DFT results

Sr₈RhCu₂ (No. 12); r²SCAN+rVV10; total spin moment 0.65 μB/formula unit